First-principles data

compound, symmetry, case, method, remark, total spin magnetic moment of the cell [μ_B], largest atomic spin magnetic moment [μ_B]
Bi2Se3O10, "C2/c, No. 15", "manganese on the selenium site (3-fold site), 1 in 6", r2SCAN+rVV10, -, 3, 2.713
gadolinium disilicate (Gd2Si2O7), "C2/m, No. 12", "neutral gadolinium monovacancy, 33-atom cell", PBEsol, -, 32, 6.817
Sr5Sn3, "Fmmm, No. 69", "neutral strontium monovacancy (5-fold site), 32-atom cell", LDA, "doubtful: the moment doesn't fit the electron count, so bands are partly filled on this k-mesh", 0.665, 0.125
ordered VSnS1.5Se2.5, -, "neutral selenium monovacancy (site 1 of 5) in a sheet, 36-atom cell", N12, "doubtful: the moment doesn't fit the electron count, so bands are partly filled on this k-mesh", 7.46, 1.244